Formula  Space group  Functional  Result
monoclinic PaTaO5  C2/c  DFT-r2SCAN  total moment μ_tot 0.00 μB per formula unit
NbCoB  Pmmn  DFT-r2SCAN  total magnetic moment 0.00 μB/formula unit